DFT results

When La2Pd2O7 in Fd-3m is calculated with r2SCAN, the bulk elastic modulus is 178 GPa.
We ran r2SCAN on YSbO$_4$ in P$\bar{1}$, no. 2 and found that its average Y Bader charge is 2.29 e, its average Sb Bader charge is 3.10 e and its average O Bader charge is -1.35 e.
When Zn$_2$Cu$_2$Ca$_3$P$_4$ in P$\bar{3}$m1, no. 164 is calculated with r²SCAN + spin-orbit coupling (remark: The undoped crystal's own electrons and holes change the coefficient by 10 μV/K or more up to 10¹⁸ per cm³ at 300 K, up to 10¹⁹ at 600 K and up to 10²⁰ at 900 K, and the second set's often at heavier doping and lower temperature too. Those values hang on the gap, and on giving electrons and holes the same relaxation time. r2SCAN usually makes a gap too narrow. HSE06 gives these bands a gap of 0.64 eV), the a-axis electrical conductivity per relaxation time σ/τ of the undoped material at 300 K is 0.14 ×10¹⁸ per Ω m s, the a-axis electrical conductivity per relaxation time σ/τ of the undoped material at 600 K is 2.1 ×10¹⁸ per Ω m s, the a-axis electrical conductivity per relaxation time σ/τ of the undoped material at 900 K is 6.3 ×10¹⁸ per Ω m s, the intrinsic c-axis conductivity per unit relaxation time (σ$_c$/τ) at T = 300 K is 0.037 ×10¹⁸ per Ω m s, the intrinsic c-axis conductivity per unit relaxation time (σ$_c$/τ) at T = 600 K is 0.43 ×10¹⁸ per Ω m s and the intrinsic c-axis conductivity per unit relaxation time (σ$_c$/τ) at T = 900 K is 1.0 ×10¹⁸ per Ω m s.
When BiPbRb in P6$_3$mc, no. 186 is calculated with LDA, the theoretical smallest valence-to-conduction band gap at the same k-point is 0.405 eV.
We ran r2SCAN on cubic CaZrF6 in Fm-3m (+2.4% biaxial strain in the (001) plane) and found that its minimum optical phonon frequency ω$_{min}$ at the Γ point (imaginary modes negative) is 53.08 cm⁻¹, its average high-frequency dielectric constant is 1.870, its n$_{avg}$ (long-wavelength limit, mean over directions) is 1.368 and its birefringence (n$_e$ − n$_o$) is 0.001.
When RhCuTlCl$_6$ in C2, no. 5 is calculated with r²SCAN+rVV10, the hole effective mass along a direction 3° from [101] is 2.1 m_0, the hole effective mass along [010] is 5.2 m_0 and the hole effective mass along a direction 11° from [10$\bar{1}$] is 7.2 m_0.
We ran r2SCAN on lithium zinc orthophosphate (LiZnPO$_4$) in I$\bar{4}$, no. 82 (+0.5% uniaxial strain along [100]) and found that its static ε$_r$ is 6.
We ran r²SCAN+U shifted to the HSE06 gap on V$_4$O$_7$F$_5$ in P1, no. 1 and found that its theoretical onset energy in excess of the band gap E$_g$ is 0.24 eV, its optical absorption edge at 10 μm⁻¹ (direct transitions only) is 2.96 eV, its linear absorption coefficient (direct transitions, 589 nm) is 0.00 per μm and its limiting efficiency of a 0.5-micrometre-thick solar cell based on the direct absorption spectrum is 6.4 %.
We ran HSE06 on GdPoAt in Pmmn, no. 59 and found that its theoretical E$_g$^dir is 1.71 eV.
We ran PBEsol on LiAuK$_2$Te$_2$ in C2/m, no. 12 and found that its median of the energy distribution of optical transitions is 4.271 eV and its orientationally averaged effective hole mass (harmonic average) is 0.757 m_0.
When Ir$_3$V in P6$_3$/mmc, no. 194 is calculated with PET-OMat-S (machine-learned potential), the ΔE$_f$ is -0.5 eV atom⁻¹.
We ran r²SCAN + spin-orbit coupling on hole carriers in CuAg$_2$SbSe$_4$ in I$\bar{4}$2m, no. 121 (remark: The undoped crystal's own electrons and holes change the coefficient by 10 μV/K or more up to 10²⁰ per cm³ at 300 K, up to 10²¹ at 600 K and up to 10²¹ at 900 K, and the second set's often at heavier doping and lower temperature too. Those values hang on the overlap, and on giving electrons and holes the same relaxation time. r2SCAN can close a real gap) and found that its absolute Seebeck coefficient S(T = 600 K) at doping level N = 1e+18 cm⁻³ is 16 μV K⁻¹, its absolute Seebeck coefficient S(T = 600 K) at doping level N = 1e+19 cm⁻³ is 17 μV K⁻¹, its absolute Seebeck coefficient S(T = 600 K) at doping level N = 1e+20 cm⁻³ is 29 μV K⁻¹ and its absolute Seebeck coefficient S(T = 600 K) at doping level N = 1e+21 cm⁻³ is 74 μV K⁻¹.
When C$_{17}$H$_{16}$N$_2$S$_3$ in P$\bar{1}$, no. 2 is calculated with r²SCAN+rVV10, the C 2p orbital occupancy per atom is 2.8, the centroid of the occupied C 2p PDOS (E$_{VBM}$ = 0) is -5.41 eV, the H 1s orbital occupancy per atom is 0.7, the centroid of the occupied H 1s PDOS (E$_{VBM}$ = 0) is -6.18 eV, the N 2p orbital occupancy per atom is 3.0 and the centroid of the occupied N 2p PDOS (E$_{VBM}$ = 0) is -6.51 eV.
We ran r2SCAN on NbDySr$_2$O$_6$ in P2$_1$/c, no. 14 and found that its stiffness coefficient c$_{11}$ is 242 GPa, its stiffness coefficient c$_{12}$ is 117 GPa, its stiffness coefficient c$_{13}$ is 92.6 GPa, its stiffness coefficient c$_{22}$ is 247 GPa, its stiffness coefficient c$_{23}$ is 83.8 GPa and its stiffness coefficient c$_{33}$ is 270 GPa.
We ran r2SCAN on the (100) face of BeFe$_2$ in I4/mcm, no. 140 and found that its surface energy γ is 2.7 J/m2.
We ran r2SCAN on Ir4Si5 in P21/m (at 300 K) (remark: metallic, and in good metals electrons carry most of the heat; the lattice part leaves out scattering by electrons, so may be too high) and found that its κ$_e$ (Wiedemann–Franz, 300 K) is 24 W/mK, its lattice contribution to the thermal conductivity along a within one grain of size 100 nm is 5.4 W/mK, its κ$_L$ ∥ b (within one 100 nm grain) is 4.7 W/mK and its lattice thermal conductivity κ$_L$ of an individual 100 nm crystallite along the c axis is 4.7 W/mK.
We ran r²SCAN+rVV10 on MoTaS$_4$ in Pm, no. 6 and found that its ΔE$_f$ is -1.1 eV atom⁻¹.
We ran r²SCAN+rVV10 on Bi$_2$MgSr in P4/nmm, no. 129 and found that its ε$_2$ at 3 eV excluding the intraband (Drude) term is 14 and its ε$_2$ at 5 eV excluding the intraband (Drude) term is 7.3.
We ran PET-OMat-S (machine-learned potential) on Zn$_2$Hg$_3$S$_5$ in I$\bar{4}$m2, no. 119 (-0.5% uniaxial strain along [001]) and found that its cell volume per atom is 24 Å3/atom.
We ran MACE-MPA-0 (machine-learned potential) on LuKO$_2$ in R$\bar{3}$m, no. 166 and found that its cell volume per atom is 16 Å3/atom.
We ran r2SCAN on AuMgSr$_2$ in R3m, no. 160 and found that its Au 5d orbital occupancy per atom is 9.9 and its centre of gravity of the occupied Au 5d states with respect to the Fermi energy is -4.89 eV.
We ran r2SCAN on Hf$_2$Na$_5$F$_{13}$ in C2/m, no. 12 and found that its maximum phonon wavenumber is 596 cm⁻¹, its frequency of the uppermost LO branch as q → 0 is 596 cm⁻¹, its arithmetic mean of the phonon frequencies is 256 cm⁻¹, its Debye temperature from the mean phonon frequency is 492 K, its maximum phonon gap width Δω$_{max}$ is 21 cm⁻¹ and its ZPVE is 47.7 meV per atom.
We ran r²SCAN+rVV10 on non-crystalline AlBMgO$_x$ (Al:B:Mg = 41:37:22) (remark: a learned potential made the glass) and found that its Cahill minimum lattice thermal conductivity at 300 K is 1.3 W/mK, its Cahill–Pohl κ$_{min}$ in the high-temperature limit is 1.7 W/mK, its longitudinal sound velocity v$_l$ is 7.21 km s⁻¹ and its transverse elastic wave velocity is 3.97 km s⁻¹.
We ran HSE06 + spin-orbit coupling on electrons as charge carriers in α-tin(II) diphosphate in P2$_1$/c, no. 14 and found that its absolute Seebeck coefficient S(T = 600 K) at doping level N = 1e+18 cm⁻³ is -634 μV K⁻¹, its absolute Seebeck coefficient S(T = 600 K) at doping level N = 1e+19 cm⁻³ is -436 μV K⁻¹, its absolute Seebeck coefficient S(T = 600 K) at doping level N = 1e+20 cm⁻³ is -245 μV K⁻¹ and its absolute Seebeck coefficient S(T = 600 K) at doping level N = 1e+21 cm⁻³ is -89 μV K⁻¹.
When a substitutional C impurity at the O site in Rh2O3(II)-type aluminium oxide (site 8d at 0.15 0.39 0.4) is calculated with r²SCAN with HSE06 band edges, the 0–0 transition energy for electron capture starting from charge state +1 is 4.02 eV, the reorganization energy for electron capture by the q = +1 defect is 1.59 eV, the mean phonon energy ħω for electron capture at q = +1 is 91 meV, the classical electron capture barrier ΔE$_b$ (initial charge +1) is 0.93 eV, the luminescence peak if a centre of charge +1 captures an electron radiatively is 2.43 eV and the spectral width of the emission at T = 300 K (e⁻ capture, initial q = +1) is 0.92 eV.
When C$_{10}$H$_8$Cu$_3$I$_3$N$_2$S in P$\bar{1}$, no. 2 is calculated with r²SCAN+rVV10, the m$_e$* is 5.40 m_0.
When Fe$_5$Sc in F$\bar{4}$3m, no. 216 is calculated with r2SCAN, the mean Bader atomic volume of scandium is 10.2 Å3 and the mean Bader atomic volume of iron is 13.9 Å3.
When Ge$_2$CdBi$_2$ in I4/mmm, no. 139 is calculated with PBEsol+SOC, the cell volume per atom is 25 Å3/atom.
When GaAl$_3$Mn$_{16}$Ti$_4$ in P$\bar{4}$3m, no. 215 is calculated with PBEsol, the theoretical band gap is 0.0 eV.
We ran r2SCAN on Li$_2$B$_3$ON$_3$ in Pm, no. 6 and found that its cell volume per atom is 8 Å3/atom.
When NaLi2PO4 in Pnma (at 600 K) is calculated with r2SCAN, the lattice contribution to the thermal conductivity along a within one grain of size 100 nm is 1.6 W/mK, the κ$_L$ ∥ b (within one 100 nm grain) is 3.0 W/mK and the lattice thermal conductivity κ$_L$ of an individual 100 nm crystallite along the c axis is 1.9 W/mK.
We ran SevenNet-0 (machine-learned potential) on the (10$\bar{1}$1) face of AlB2-type scandium diboride (8.5 Å film) and found that its surface energy γ is 1.8 J/m2.